{"compound": "intermetallic Y₂Mg₃", "space_group": "P4/mmm", "method": "r²SCAN", "logarithmic derivative of the magnetic moment with respect to volume": 0.06, "bulk modulus [GPa]": 42.6}
{"compound": "intermetallic LaFeAl₁₁", "space_group": "C2/m", "method": "r²SCAN", "logarithmic derivative of the magnetic moment with respect to volume": 2.65, "bulk modulus [GPa]": 85.0}
{"compound": "Mn₃Fe₂W(PO₄)₆", "space_group": "P1", "method": "r²SCAN+U", "logarithmic derivative of the magnetic moment with respect to volume": 0.09, "bulk modulus [GPa]": 91.5}
{"compound": "intermetallic Mn₃Fe", "space_group": "Pmm2", "method": "r²SCAN", "logarithmic derivative of the magnetic moment with respect to volume": 0.62, "bulk modulus [GPa]": 90.2}